Simulation summary

Compound & Symmetry & Method & Result \\
\hline
SrBe4O5 & C2, no. 5 & r2SCAN meta-GGA & total magnetic moment per formula unit 0.00 μB \\
HfCu2Si2 & I4/mmm, no. 139 & r2SCAN meta-GGA & total spin moment per formula unit 0.00 μB \\
CsIn4As3Se2 & C2/c, no. 15 & r2SCAN+rVV10 & net moment 0.00 μB/formula unit \\
BaGeAs2 & C2/c & HSE06+D3 & net moment per formula unit 0.00 μB \\